{"compound": "WCo7", "space_group": "P-6m2, No. 187", "method": "DFT (r2SCAN)", "linear strain along a (%) per 1% increase in volume": 0.30, "Δc/c0 in percent at a ΔV/V0 of 1%": 0.41}